Computed values

Crystal; Space group; System; Method; Computed smallest valence-to-conduction band gap at the same k-point [eV]
rhombohedral ordered GeS0.25Se0.5Te0.25; R3m, no. 160; -; PBE0; 1.507
monoclinic SeS2; C2, no. 5; +0.5% uniaxial strain along [010]; DD-RSH-CAM; 3.037
monoclinic C14H10Br2; P21/c, no. 14; at 1 GPa; r2SCAN; 3.682
Mg2Zn3S5; I-4m2; (100) surface, 7.7 Å film; LDA; 2.823
orthorhombic CdBe4S2Se3; Imm2, no. 44; -; HSE06; 3.156
orthorhombic ordered In0.4Al0.6As0.6Sb0.4; Imm2, no. 44; -; MS0; 0.747
cubic ordered Mg0.75Zn0.25O; Pm-3m, no. 221; -; HSE06; 5.185
monoclinic FeSbSe; P21/c, no. 14; -1.2% biaxial strain in the (001) plane; OFR2; 0.673
rhombohedral RbBiSe2 (rubidium bismuth selenide); R-3m, no. 166; -; HSE06; 2.132
trigonal Tl2AgIrCl6 (thallium silver iridium chloride); P-3m1, no. 164; on the lattice of Cs2AgIrCl6; SCAN; 2.496
monoclinic C4H4N8; P21/c, no. 14; at 1 GPa; rVV10; 2.162
CN; Pnnm; -; HSE06; 6.093